Simulation summary

* Ir₃MoSc₄ (No. 139): HSE06 hybrid DFT (remark: doubtful) unit-cell volume 273.9 Å³, number of atoms in the cell 16